First-principles data

When Al2SiCN2 [R3m] is calculated with DFT-HSE06, the computed direct band gap is 4.12 eV.

When CsLuCd3Te5 [P3m1, no. 156] is calculated with DFT-HSE06, the computed direct band gap is 1.89 eV.

When K2Ba2Te2O9 [P-3m1, no. 164] is calculated with DFT-HSE06, the computed direct band gap is 1.17 eV.

We ran DFT-HSE06 on CsMgP [P4/nmm, no. 129] and found that its computed direct band gap is 2.01 eV.

We ran DFT-HSE06 on VMoO5(OH) [Cm, no. 8] and found that its computed direct band gap is 4.39 eV.

We ran DFT-HSE06 on BaCaBiScO6 [F-43m, no. 216] and found that its computed direct band gap is 3.78 eV.

When Sr2CoO3Cl [Pmmn, no. 59] is calculated with DFT-r2SCAN, the computed direct band gap is 0.70 eV.

When Fr2TlLuCl6 [Fm-3m, no. 225] is calculated with HSEsol, the computed direct band gap is 5.08 eV, the computed band gap including spin-orbit coupling is 4.74 eV, the density is 4.91 g/cm^3 and the formation energy with respect to competing phases is 4 meV per atom.

We ran DFT-HSE06 on K2Na3Au5H15 [Fmmm] and found that its computed direct band gap is 1.52 eV.

We ran r²SCAN+U on RbFeOF2 [Cm] and found that its computed direct band gap is 2.80 eV.

We ran DFT-HSE06 on (HF)(NOF3) [P21] and found that its computed direct band gap is 8.01 eV.

When SrYCuTe3 [Cmcm, no. 63] is calculated with DFT-HSE06, the computed direct band gap is 1.52 eV.

When Be3VN3 [P-6m2, no. 187] is calculated with DFT-PBE, the computed direct band gap is 1.14 eV.

When Li2AgF3 [P-3m1, no. 164] is calculated with DFT-HSE06, the computed direct band gap is 4.32 eV.

Experimentally, PbCl2 (orthorhombic, Pnma) has a band gap of 4.86 eV (5 K, from n=1 and n=2 excitons, assumed hydrogenic, exciton series). We ran DFT-HSE06 on PbCl2 [P-62m, no. 189] and found that its computed direct band gap is 3.78 eV.

We ran r²SCAN+U on NaMgMn2O4 [P-1] and found that its computed direct band gap is 1.87 eV.